DFT-r2SCAN predicts that Ti5Ga2Sn2 [P21/c] has an E_f of -0.4 eV per atom.
TM gives YCoP2 [I-4m2] a computed E_gap of 0.0 eV.